- tetragonal TiNb2 (I4/mmm): HSE06 conventional cell volume 105.5 Å³, number of formula units Z 2
- hexagonal Ti2Mn3Ge (P63/mmc): r2SCAN conventional cell volume (Z = 2) 170.0 Å³, volume per atom 14.17 Å³
- monoclinic Hf2ZrIr6Pt3 (C2/m): AM05 conventional cell volume (24 atoms) 364.4 Å³
- rhombohedral BiVCl6 (R-3): LDA conventional cell volume (hexagonal axes) 530.7 Å³, number of atoms in the cell 24, volume per atom 22.11 Å³